Simulation summary

[r2SCAN+rVV10 with HSE06 band edges] tetragonal SrBiSe₂F (space group #129), Vac_F, Δμ at the growth limit of lowest defect ΔHf (remark: By its imaginary polar vibration the perfect crystal would distort at 0 K, and these numbers are for the undistorted form): E_form (EF at midgap) = 0.30 eV
[r2SCAN+rVV10 with HSE06 band edges] orthorhombic CsAs₂Se₃ (space group #62), F_Se, Wyckoff 8d, x = 0.12, y = 0.51, z = 0.34, optimal growth conditions for forming this defect: E_form (EF at midgap) = 0.95 eV
[r2SCAN with HSE06 band edges] rhombohedral In₆TeO₁₂ (space group #148), N_O, Wyckoff site 18f, x = 0.03, y = 0.18, z = 0.88, optimal growth conditions for forming this defect: E_form (EF at midgap) = 4.07 eV
[r2SCAN with HSE06 band edges] BaSm2PtO5 (space group P4/mbm), F on O's site, site 2b at 0 0 0.5, in the growth that favours it most: E_form (EF at midgap) = 0.96 eV
[r2SCAN with HSE06 band edges] 4H-SiC (space group P63mc), Re on C's site, site 2a at 0 0 0.19, in the growth that favours it most (remark: further charges may be stable): E_form (EF at midgap) = 8.13 eV
[r2SCAN with HSE06 band edges] orthorhombic CaGa₂O₄ (space group #33), Oᵢ, Δμ at the growth limit of lowest defect ΔHf: E_form (EF at midgap) = 2.11 eV
[r2SCAN with HSE06 band edges] monoclinic SrGaTaO₅ (space group #15), Pm_Sr, Δμ at the growth limit of lowest defect ΔHf (remark: further charges may be stable): E_form (EF at midgap) = -0.73 eV
[r2SCAN+rVV10 with HSE06 band edges] hexagonal SrIn₂P₂ (space group #194), Vac_P, Δμ at the growth limit of lowest defect ΔHf: E_form (EF at midgap) = 1.81 eV
[r2SCAN with HSE06 band edges] Cu4Zr7S16 (space group R3m), Cu vacancy, site 3a at 0 0 0.12, in the growth that favours it most (remark: further charges may be stable): E_form (EF at midgap) = 0.56 eV
[r2SCAN+rVV10 with HSE06 band edges] tetragonal Ba₂HfSe₂S₂ (space group #139), N_S, Δμ at the growth limit of lowest defect ΔHf (remark: further charges may be stable): E_form (EF at midgap) = 1.81 eV
[r2SCAN+rVV10 with HSE06 band edges] olivine-type Ca₂SiSe₄, Se_Si, Δμ at the growth limit of lowest defect ΔHf (remark: further charges may be stable): E_form (EF at midgap) = 1.79 eV
[r2SCAN with HSE06 band edges] skutterudite Co₂Ge₃Te₃, N_Te, Wyckoff site 18f, x = 0.05, y = 0.6, z = 0.6, optimal growth conditions for forming this defect (remark: further charges may be stable): E_form (EF at midgap) = 4.17 eV